{"formula": "tetragonal Al4EuFe4Ga4", "sg": "I4/mmm", "xc": "PBE+U", "remark": "another spin order may be lower", "net moment per formula unit [μB]": 0.71}
{"formula": "orthorhombic CaN3Ti2", "sg": "Pmmn", "xc": "r2SCAN meta-GGA", "net moment per formula unit [μB]": 0.00}